Computed values

Within r2SCAN+rVV10, K3GdP2 in Ibam is found to have a site-projected magnetic moment of Gd of 7.02 μ_B and a site-projected magnetic moment of P of -0.05 μ_B.
MgIrCuAl in F-43m was studied in r2SCAN, where its real part of the dielectric function at 633 nm equals -9.9 and its Im(ε) at 633 nm equals 9.0.
Within r2SCAN+SOC, ordered SnTe0.75Se0.25 in Cmmm (remark: The undoped crystal's own electrons and holes change the coefficient by 10 μV/K or more up to 10¹⁹ per cm³ at 300 K, up to 10¹⁹ at 600 K and up to 10²⁰ at 900 K, and the second set's often at heavier doping and lower temperature too. Those values, of which some even have their sign reversed, hang on the overlap, and on giving electrons and holes the same relaxation time. r2SCAN can close a real gap. HSE06 gives these bands no gap) is found to have a Seebeck coefficient Sc of the undoped material at 300 K of -11 uV/K, a Seebeck coefficient Sc of the undoped material at 600 K of 34 uV/K and a Seebeck coefficient Sc of the undoped material at 900 K of 68 uV/K.
Within r2SCAN+U, La2BiNiO6 in P21/c is found to have a resistivity–mean free path product along the worst axis of 431 ×10⁻¹⁶ Ω m² and a current spin polarisation P of 26 %.
Within PBEsol+D3, RbHS in P21/m is found to have a V/N of 24.3 Å³/atom.
Within r2SCAN+U+rVV10, Fe2PuI8 in C2/m is found to have a magnitude of the Fe spin magnetic moment with spin-orbit coupling of 3.56 μ_B and a magnitude of the Pu spin magnetic moment with spin-orbit coupling of 4.31 μ_B.
Within r2SCAN, TbFe2Ge2 in I4/mmm is found to have a ρ_calc of 8.26 g/cm3, an energy above the convex hull of competing phases of -29 meV atom⁻¹ and a DOS at the Fermi level of 0.32 per eV per atom.
Y3Au4Zn4 in Immm was studied in r2SCAN, where its average net Bader charge per Y atom equals 1.79 e, its average net Bader charge per Au atom equals -1.38 e and its average net Bader charge per Zn atom equals 0.03 e.
Within r2SCAN-L, Ba2CaNbS6 in C2/m (remark: doubtful: it includes the strain energy of another functional's geometry) is found to have a formation energy per atom of -1.72 eV per atom.
Y3Sb2Se in Immm was studied in r2SCAN+rVV10, where its number of 4d electrons per yttrium atom in filled states equals 2.0, its number of 5s electrons per antimony atom in filled states equals 1.5, its occupied Sb 5s band center relative to the Fermi level equals -9.91 eV, its number of 5p electrons per antimony atom in filled states equals 3.9, its occupied Sb 5p band center relative to the Fermi level equals -2.98 eV and its number of 4p electrons per selenium atom in filled states equals 4.7.
Within r2SCAN, La2YSi2 in P4/mbm (remark: metallic, and in good metals electrons carry most of the heat) is found to have a Pugh ratio (K/G) of 1.49, a longitudinal elastic wave velocity (vl) of 4.96 km/s, a shear wave velocity of 2.96 km/s, an average sound velocity of 3.27 km/s, a Debye temperature (ΘD) of 325 K and a theoretical minimum κL of 0.67 W/(m K).
Within LDA, Hf3Pt2FeAl3 in P-62m is found to have a computed band gap Eg of 0.00 eV.